{"compound": "Cs₃SbO₄", "space_group": "No. 44", "method": "r²SCAN", "remark": "doubtful: two programs disagree under PBEsol", "unit cell volume (16 atoms) [Å³]": 423.2, "volume per atom [Å³]": 26.45}
{"compound": "A-La₂O₃", "method": "BEEF-vdW", "unit cell volume [Å³]": 84.30, "number of formula units Z": 1, "volume per atom [Å³]": 16.86}
{"compound": "MgLa2N2", "space_group": "I4/mmm", "method": "r²SCAN", "unit cell volume (Z = 2) [Å³]": 195.0}
{"compound": "RhPt", "space_group": "No. 123", "method": "PET-OMat-S (machine-learned potential)", "unit cell volume (Z = 1) [Å³]": 29.58}
{"compound": "purple plague (AuAl2)", "space_group": "Fm-3m", "method": "r²SCAN", "unit cell volume [Å³]": 217.1, "number of formula units Z": 4}
{"compound": "AlOF", "space_group": "No. 62", "method": "HSE", "unit cell volume (Z = 4) [Å³]": 122.9, "volume per atom [Å³]": 10.24}
{"compound": "Nb₂O₅", "space_group": "No. 65", "method": "PET-OMAD-S (machine-learned potential)", "unit cell volume [Å³]": 192.7, "number of atoms in the cell": 14}
{"compound": "VCo₃", "space_group": "No. 194", "method": "GGA-PBEsol", "unit cell volume [Å³]": 249.8, "number of atoms in the cell": 24, "volume per atom [Å³]": 10.41}